DFT-r2SCAN predicts that Ir1 Pd3 Zr4 (space group Pm) has a unscreened plasma energy of free electrons of 2.88 eV, a least unscreened plasma energy over polarisations of 2.66 eV, a lowest plasmon of 14.38 eV, a sunlight absorbed by an opaque piece of 45 %, a daylight through a 10 nm film of 26 % and a width of hyperbolic range of 0.00 eV.

DFT-r2SCAN gives P3 W2 (space group C2/m) a unscreened plasma energy of free electrons of 2.89 eV, a least unscreened plasma energy over polarisations of 2.10 eV, a lowest plasmon of 22.67 eV, a sunlight absorbed by an opaque piece of 52 %, a daylight through a 10 nm film of 29 % and a width of hyperbolic range of 0.00 eV.

DFT-r2SCAN predicts that Au1 Ni1 Sn2 (space group P-3m1) has a unscreened plasma energy of free electrons of 6.45 eV, a least unscreened plasma energy over polarisations of 4.97 eV, a lowest plasmon of 14.48 eV, a plasmonic quality −ε1/ε2 at 633 nm of 0.32, a sunlight absorbed by an opaque piece of 33 % and a daylight through a 10 nm film of 22 %.

DFT-r2SCAN gives Lu1 P1 Pt1 (space group P-6m2) a unscreened plasma energy of free electrons of 4.63 eV, a least unscreened plasma energy over polarisations of 4.55 eV, a sunlight absorbed by an opaque piece of 52 %, a daylight through a 10 nm film of 35 % and a width of hyperbolic range of 0.00 eV.

DFT-r2SCAN gives Ga1 Ge1 Mo1 (space group Fdd2) a unscreened plasma energy of free electrons of 3.44 eV, a least unscreened plasma energy over polarisations of 3.38 eV, a lowest plasmon of 19.02 eV, a sunlight absorbed by an opaque piece of 52 %, a daylight through a 10 nm film of 20 % and a width of hyperbolic range of 0.00 eV.

DFT-r2SCAN gives Au1 Ni1 Y2 (space group P2_1/m) a unscreened plasma energy of free electrons of 3.99 eV, a least unscreened plasma energy over polarisations of 2.99 eV, a lowest plasmon of 12.33 eV, a plasmonic quality −ε1/ε2 at 633 nm of 0.26, a sunlight absorbed by an opaque piece of 38 % and a daylight through a 10 nm film of 28 %.

DFT-r2SCAN predicts that Ir3 Mg1 W2 (space group P4/mmm) has a unscreened plasma energy of free electrons of 6.45 eV, a least unscreened plasma energy over polarisations of 5.79 eV, a lowest plasmon of 15.37 eV, a sunlight absorbed by an opaque piece of 38 %, a daylight through a 10 nm film of 14 % and a width of hyperbolic range of 0.00 eV.

DFT-r2SCAN gives Ni1 P1 Sc2 (space group Amm2) a unscreened plasma energy of free electrons of 2.99 eV, a least unscreened plasma energy over polarisations of 2.06 eV, a lowest plasmon of 16.40 eV, a sunlight absorbed by an opaque piece of 50 %, a daylight through a 10 nm film of 25 % and a width of hyperbolic range of 0.06 eV.

DFT-r2SCAN predicts that Ge4 La3 Rh4 (space group Immm) has a unscreened plasma energy of free electrons of 2.85 eV, a least unscreened plasma energy over polarisations of 2.01 eV, a lowest plasmon of 13.15 eV, a sunlight absorbed by an opaque piece of 45 %, a daylight through a 10 nm film of 32 % and a width of hyperbolic range of 0.00 eV.

DFT-r2SCAN gives Y3Rh2Ga9 (space group Immm) a unscreened plasma energy of free electrons of 3.10 eV, a least unscreened plasma energy over polarisations of 2.77 eV, a lowest plasmon of 14.84 eV, a sunlight absorbed by an opaque piece of 44 %, a daylight through a 10 nm film of 18 % and a width of hyperbolic range of 0.00 eV.

DFT-r2SCAN gives B2 Nb1 Ni4 (space group Cmmm) a unscreened plasma energy of free electrons of 4.98 eV, a least unscreened plasma energy over polarisations of 4.83 eV, a lowest plasmon of 19.80 eV, a plasmonic quality −ε1/ε2 at 633 nm of 0.33, a sunlight absorbed by an opaque piece of 33 % and a daylight through a 10 nm film of 21 %.

DFT-r2SCAN gives Al1 Fe2 Pt1 (space group F-43m) a unscreened plasma energy of free electrons of 5.87 eV, a lowest plasmon of 18.03 eV, a plasmonic quality −ε1/ε2 at 633 nm of 0.31, a sunlight absorbed by an opaque piece of 40 %, a daylight through a 10 nm film of 28 % and a mean interband ε2 from 800 to 2500 nm of 20.

DFT-r2SCAN predicts that Ir1 Y1 Zr1 (space group Pnma) has a unscreened plasma energy of free electrons of 2.56 eV, a least unscreened plasma energy over polarisations of 2.18 eV, a lowest plasmon of 13.65 eV, a sunlight absorbed by an opaque piece of 50 %, a daylight through a 10 nm film of 31 % and a width of hyperbolic range of 0.00 eV.

DFT-r2SCAN predicts that Au1 Ba1 Mg4 Zn2 (space group R-3m) has a unscreened plasma energy of free electrons of 4.68 eV, a least unscreened plasma energy over polarisations of 2.54 eV, a lowest plasmon of 9.54 eV, a plasmonic quality −ε1/ε2 at 633 nm of 0.44, a sunlight absorbed by an opaque piece of 27 % and a daylight through a 10 nm film of 20 %.

DFT-r2SCAN gives Al6 Mg2 Pt1 (space group P-3m1) a unscreened plasma energy of free electrons of 5.45 eV, a least unscreened plasma energy over polarisations of 4.45 eV, a lowest plasmon of 15.52 eV, a plasmonic quality −ε1/ε2 at 633 nm of 0.41, a sunlight absorbed by an opaque piece of 29 % and a daylight through a 10 nm film of 15 %.

r2SCAN+rVV10 gives Ca3Bi2O (space group Cmcm) a unscreened plasma energy of free electrons of 4.99 eV, a least unscreened plasma energy over polarisations of 0.11 eV, a lowest plasmon of 2.63 eV, a width of clear window above plasmon of 0.01 eV and a sunlight absorbed by an opaque piece of 46 %.

DFT-r2SCAN gives Ba1 Ca1 Cu1 Ge2 Si1 (space group Fmmm) a unscreened plasma energy of free electrons of 1.82 eV, a least unscreened plasma energy over polarisations of 1.40 eV, a lowest plasmon of 12.27 eV, a sunlight absorbed by an opaque piece of 58 %, a daylight through a 10 nm film of 27 % and a width of hyperbolic range of 0.00 eV.

DFT-r2SCAN predicts that Ba2 Cu1 Pt3 Sb4 (space group P-4m2) has a unscreened plasma energy of free electrons of 3.92 eV, a least unscreened plasma energy over polarisations of 2.51 eV, a lowest plasmon of 12.42 eV, a sunlight absorbed by an opaque piece of 46 %, a daylight through a 10 nm film of 40 % and a width of hyperbolic range of 0.00 eV.

DFT-r2SCAN predicts that CmSiO4 (space group I4_1/amd) has a unscreened plasma energy of free electrons of 0.94 eV, a sunlight absorbed by an opaque piece of 76 %, a daylight through a 10 nm film of 84 %, a width of hyperbolic range of 0.00 eV and a mean interband ε2 from 800 to 2500 nm of 6.9.

DFT-r2SCAN predicts that In6 Mg2 Sn1 (space group C2/m) has a unscreened plasma energy of free electrons of 6.73 eV, a least unscreened plasma energy over polarisations of 5.90 eV, a lowest plasmon of 11.42 eV, a plasmonic quality −ε1/ε2 at 633 nm of 1.7, a sunlight absorbed by an opaque piece of 14 % and a daylight through a 10 nm film of 14 %.

DFT-r2SCAN predicts that B6 Ga3 Ni20 (space group Fm-3m) has a unscreened plasma energy of free electrons of 2.98 eV, a lowest plasmon of 19.56 eV, a plasmonic quality −ε1/ε2 at 633 nm of 0.30, a sunlight absorbed by an opaque piece of 38 %, a daylight through a 10 nm film of 29 % and a mean interband ε2 from 800 to 2500 nm of 57.

r2SCAN+rVV10 gives S5 Sn1 Y5 (space group C2/m) a unscreened plasma energy of free electrons of 2.84 eV, a least unscreened plasma energy over polarisations of 2.51 eV, a lowest plasmon of 1.02 eV, a width of clear window above plasmon of 0.06 eV, a sunlight absorbed by an opaque piece of 71 % and a daylight through a 10 nm film of 59 %.

DFT-r2SCAN predicts that Ca2 Ga2 Pt1 (space group C2/m) has a unscreened plasma energy of free electrons of 3.28 eV, a least unscreened plasma energy over polarisations of 1.99 eV, a lowest plasmon of 12.38 eV, a plasmonic quality −ε1/ε2 at 633 nm of 0.18, a sunlight absorbed by an opaque piece of 41 % and a daylight through a 10 nm film of 33 %.

DFT-r2SCAN predicts that Al1 Th2 (space group I4/mcm) has a unscreened plasma energy of free electrons of 3.99 eV, a least unscreened plasma energy over polarisations of 3.53 eV, a lowest plasmon of 13.52 eV, a plasmonic quality −ε1/ε2 at 633 nm of 0.63, a sunlight absorbed by an opaque piece of 25 % and a daylight through a 10 nm film of 14 %.

DFT-r2SCAN predicts that α-Ta3P has a unscreened plasma energy of free electrons of 2.25 eV, a least unscreened plasma energy over polarisations of 2.19 eV, a lowest plasmon of 22.43 eV, a sunlight absorbed by an opaque piece of 42 %, a daylight through a 10 nm film of 19 % and a width of hyperbolic range of 0.00 eV.

DFT-r2SCAN gives Ag3 Ca2 Y1 (space group Cmmm) a unscreened plasma energy of free electrons of 4.93 eV, a least unscreened plasma energy over polarisations of 4.00 eV, a lowest plasmon of 7.25 eV, a plasmonic quality −ε1/ε2 at 633 nm of 0.38, a sunlight absorbed by an opaque piece of 32 % and a daylight through a 10 nm film of 50 %.

r2SCAN+rVV10 gives Cu3TiTe4 (space group P-43m) a unscreened plasma energy of free electrons of 2.42 eV, a lowest plasmon of 3.75 eV, a width of clear window above plasmon of 0.00 eV, a sunlight absorbed by an opaque piece of 66 %, a daylight through a 10 nm film of 33 % and a mean interband ε2 from 800 to 2500 nm of 3.2.

DFT-r2SCAN gives NdZn2 (space group Imma) a unscreened plasma energy of free electrons of 3.84 eV, a least unscreened plasma energy over polarisations of 3.56 eV, a lowest plasmon of 12.61 eV, a plasmonic quality −ε1/ε2 at 633 nm of 0.27, a sunlight absorbed by an opaque piece of 40 % and a daylight through a 10 nm film of 31 %.

DFT-r2SCAN gives Y2Pd5Pt (space group Pbam) a unscreened plasma energy of free electrons of 4.48 eV, a least unscreened plasma energy over polarisations of 4.25 eV, a lowest plasmon of 0.97 eV, a width of clear window above plasmon of 0.00 eV, a sunlight absorbed by an opaque piece of 50 % and a daylight through a 10 nm film of 18 %.

DFT-r2SCAN gives Ba2 In1 Mg6 (space group C2/m) a unscreened plasma energy of free electrons of 3.35 eV, a least unscreened plasma energy over polarisations of 3.27 eV, a lowest plasmon of 9.52 eV, a plasmonic quality −ε1/ε2 at 633 nm of 0.63, a sunlight absorbed by an opaque piece of 32 % and a daylight through a 10 nm film of 29 %.

DFT-r2SCAN gives L12 MnPd3 (space group Pm-3m) a unscreened plasma energy of free electrons of 4.22 eV, a lowest plasmon of 8.34 eV, a plasmonic quality −ε1/ε2 at 633 nm of 0.17, a sunlight absorbed by an opaque piece of 34 %, a daylight through a 10 nm film of 19 % and a mean interband ε2 from 800 to 2500 nm of 49.

DFT-r2SCAN predicts that Ba6Mg5Ag (space group Cmmm) has a unscreened plasma energy of free electrons of 3.35 eV, a least unscreened plasma energy over polarisations of 3.28 eV, a lowest plasmon of 8.44 eV, a sunlight absorbed by an opaque piece of 43 %, a daylight through a 10 nm film of 35 % and a width of hyperbolic range of 0.00 eV.